First-principles data

[PBEsol+DMFT] rhombohedral La2Ru3Pt (space group No. 166), on the lattice of La2Ru3Co: electronic heat capacity coefficient γ = 11.400 mJ/(mol K²)
[PBEsol+DMFT] tetragonal SrMg2Co4Si4 (space group No. 121), at 5 GPa: electronic heat capacity coefficient γ = 18.23 mJ/(mol K²)
[PBEsol+DMFT] CrB-type MnB, -1.6% biaxial strain in the (010) plane: electronic heat capacity coefficient γ = 15.176 mJ/(mol K²); vs expt.: unstrained MnB (Pnma): Sommerfeld coefficient = 5.48 mJ/(mol K²)
[PBEsol+DMFT] cubic ScIrCoGe (space group No. 216), at 20 GPa: electronic heat capacity coefficient γ = 23.572 mJ/(mol K²)